[r2SCAN-L] Pd3CuSn2 [P4/mmm]: unit-cell volume (Z = 1) = 101.7 Å³, volume per atom = 16.95 Å³
[GFN1-xTB (tight binding)] orthorhombic ordered Ge0.5Si0.5C [#25] (remark: doubtful: it relaxed to a cell whose proportions differ from the given one's by over 8%): unit-cell volume (8 atoms) = 141.5 Å³